When Sr$_2$CaCu$_2$O$_4$Cl$_2$ (space group I4/mmm, #139) is calculated with r2SCAN shifted to the HSE06 gap, the refractive index at 589 nm (E ⊥ c) is 2.44 and the refractive index along the c axis at 589 nm is 1.87.
When USe2Br2 (space group P-1, triclinic) is calculated with r2SCAN+rVV10 shifted to the HSE06 gap, the 589 nm refractive index for polarization 13° off the c-axis is 2.28, the n(589 nm) at 42° from the a axis is 2.47 and the refractive index at 589 nm for light polarized at 15° to b is 2.48.